Calculated properties

Within DFT (PBEsol), LaY2Sn [P4/mmm] is found to have a unit cell volume (4 atoms) of 116.1 Å³ and a volume per atom of 29.02 Å³.